## SnGe in F-43m
GFN1-xTB (tight binding) results
unit-cell volume (8 atoms): 226.2 Å³

## MgCN2 in R-3m
DFT (PBEsol) results
cell volume V (hexagonal axes, Z = 3): 129.9 Å³

## ZnCd3S2Te2 in R3m
DFT (r2SCAN) results
unit-cell volume (hexagonal axes): 683.1 Å³
number of formula units Z: 3

## antiperovskite PbSr3O in Pm-3m
DFT (PBEsol) results
cell volume V (Z = 1): 134.0 Å³
volume per atom: 26.80 Å³

## CoPdSi2 in P4mm
MACE-MPA-0 (machine-learned potential) results
conventional cell volume (Z = 1): 50.77 Å³

## Pd2KSe3 in P-3m1
DFT (r2SCAN) results
volume of the unit cell (Z = 2): 309.8 Å³

## Sr3ScPt4 in P4/mmm
DFT (PBEsol) results
unit cell volume (8 atoms): 174.9 Å³
volume per atom: 21.86 Å³

## B33 NiHf in Cmcm
SevenNet-0 (machine-learned potential) results
volume of the conventional unit cell: 130.0 Å³
number of atoms in the cell: 8

## FeSCl7 in P1
PET-OMat-S+D3(BJ) (machine-learned potential) results
volume of the conventional unit cell: 471.9 Å³
number of atoms in the cell: 18

## BaAg2Sn2 in Fmmm
hybrid DFT (HSE06) results
volume of the conventional unit cell (20 atoms): 543.7 Å³

## 2H-WSe2
rev-vdW-DF2 results
cell volume: 123.8 Å³
number of formula units Z: 2

## Tl2CrBr4 in P4/mmm
r2SCAN+U+rVV10 results
unit cell volume (Z = 1): 237.5 Å³
volume per atom: 33.93 Å³